Formula, Space group, Method, "Electrons per atom (filled shells, Cs 5p)", "Band centre from the valence band top (filled shells, Cs 5p) [eV]", "Electrons per atom (filled shells, Hg 5d)", "Band centre from the valence band top (filled shells, Hg 5d) [eV]", "Electrons per atom (filled shells, F 2p)", "Band centre from the valence band top (filled shells, F 2p) [eV]"
Hg₃Cs₂F₈, "C2/m, monoclinic", r²SCAN, 6.0, -5.48, 9.9, -3.83, 5.7, -2.20